Calculations on hexagonal WCu5 (space group P6_322, #182) with DFT-r2SCAN yield a volume of the conventional unit cell (Z = 2) of 148.3 Å³.
Calculations on Y5B (space group P2/c) with DFT-r2SCAN yield a volume of the conventional unit cell (24 atoms) of 688.8 Å³.
With DFT-HSE06, we obtain for ZnHg3Se2Te2 (space group Cmm2) a volume of the conventional unit cell of 489.6 Å³ and a number of atoms in the cell of 16.
With r2SCAN+U, we obtain for trigonal NaCo2F6 (space group P312, #149) a volume of the conventional unit cell (9 atoms) of 104.8 Å³.
Calculations on Mg2Hg2Se3Te (space group P3m1) with DFT-PBE yield a volume of the conventional unit cell (8 atoms) of 244.2 Å³.
Calculations on rhombohedral Sr3Ca4Zn8Os(CO3)16 (space group R-3, #148) with DFT-r2SCAN yield a volume of the conventional unit cell (hexagonal axes, 240 atoms) of 2602 Å³.
Calculations on epsilon-TiO with DFT-r2SCAN yield a volume of the conventional unit cell (Z = 3) of 61.56 Å³.
With DFT-r2SCAN, we obtain for orthorhombic GeSnO3 (space group Amm2, #38) a volume of the conventional unit cell (Z = 2) of 132.9 Å³.
Calculations on rhombohedral Sr8SnPbO12 (space group R-3, #148) with DFT (LDA) yield a volume of the conventional unit cell (hexagonal axes, 66 atoms) of 987.4 Å³.
With DFT-PBEsol, we obtain for CsCu2VS4 (space group Ama2) a volume of the conventional unit cell (Z = 4) of 741.0 Å³ and a volume per atom of 23.16 Å³.
With DFT-r2SCAN, we obtain for cubic MgTiF6 (space group Fm-3m, #225) a volume of the conventional unit cell (32 atoms) of 454.3 Å³.
Calculations on tetragonal Be2SiCN4 (space group I-4, #82) with DFT-HSE06 yield a volume of the conventional unit cell of 114.4 Å³ and a number of formula units Z of 2.
With DFT-PBEsol, we obtain for trigonal Al6NP2As3 (space group P3m1, #156) a volume of the conventional unit cell of 238.1 Å³ and a number of atoms in the cell of 12.
Calculations on tetragonal Eu4SrO5 (space group I4/m, #87) with PBE+U yield a volume of the conventional unit cell (Z = 2) of 347.2 Å³.
With r2SCAN0, we obtain for FeB-type HfSi a volume of the conventional unit cell of 134.6 Å³, a number of atoms in the cell of 8 and a volume per atom of 16.83 Å³.
Calculations on monoclinic SiBr2 (space group C2/c, #15) with r2SCAN+rVV10 yield a volume of the conventional unit cell of 2415 Å³, a number of atoms in the cell of 72 and a volume per atom of 33.54 Å³.
With r2SCAN+rVV10, we obtain for monoclinic Rb3Bi2InS6 (space group C2/m, #12) a volume of the conventional unit cell of 655.2 Å³ and a number of atoms in the cell of 24.
Calculations on monoclinic Pb2(SO4)F2 (space group C2/c, #15) with DFT-r2SCAN yield a volume of the conventional unit cell (36 atoms) of 522.0 Å³.
With DFT-r2SCAN, we obtain for hexagonal In5C3N (space group P6_3mc, #186) a volume of the conventional unit cell (18 atoms) of 301.7 Å³.
With rigid-ion Morse (force field), we obtain for orthorhombic SrZnO2 (space group Pnma, #62) a volume of the conventional unit cell (16 atoms) of 222.8 Å³.
Calculations on rhombohedral Pd2In (space group R3m, #160) with DFT-r2SCAN yield a volume of the conventional unit cell (hexagonal axes, Z = 3) of 154.4 Å³.
With MACE-MPA-0 (machine-learned potential), we obtain for SrCaScTcO6 (space group F-43m) a volume of the conventional unit cell (40 atoms) of 517.8 Å³.
Calculations on PdNiGeSi (space group Pmc21) with PET-OMat-S (machine-learned potential) yield a volume of the conventional unit cell of 114.9 Å³ and a number of formula units Z of 2.
Calculations on AgBC4N4 (space group P-43m) with DFT-HSE06 yield a volume of the conventional unit cell (Z = 1) of 193.4 Å³ and a volume per atom of 19.34 Å³.
Calculations on rhombohedral CdHg3S3Te (space group R3m, #160) with DFT (LDA) yield a volume of the conventional unit cell (hexagonal axes) of 648.7 Å³ and a number of formula units Z of 3.
Calculations on rhombohedral Lu3Se2SF3 (space group R32, #155) with DFT-PBEsol yield a volume of the conventional unit cell (hexagonal axes, Z = 3) of 445.0 Å³ and a volume per atom of 16.48 Å³.
With DFT-PBEsol, we obtain for Cu2ZnGeS2Se2 (space group P1) a volume of the conventional unit cell (8 atoms) of 158.0 Å³.
Calculations on monoclinic In8P3Sb5 (space group Cm, #8) with DFT-PBEsol yield a volume of the conventional unit cell (32 atoms) of 990.8 Å³.
Calculations on rhombohedral PbSi4C5 (space group R3m, #160) with GFN1-xTB (tight binding) yield a volume of the conventional unit cell (hexagonal axes, 30 atoms) of 369.7 Å³.
Calculations on monoclinic Co3AgCu4 (space group Cm, #8) with SevenNet-0 (machine-learned potential) yield a volume of the conventional unit cell (16 atoms) of 197.7 Å³.
Calculations on orthorhombic NbMo (space group Cmmm, #65) with DFT (LDA) yield a volume of the conventional unit cell (Z = 2) of 63.86 Å³.
With DFT-r2SCAN, we obtain for monoclinic Zr2Ti2C3 (space group C2/m, #12) a volume of the conventional unit cell (14 atoms) of 187.6 Å³.